Computed values

Compound & Symmetry & System & Method & T_N (MFA, magnetic force theorem) [K] \\
\hline
CoAlBO$_4$ & I-4, no. 82 & transition: Néel & PBE force theorem, mean field & 36 \\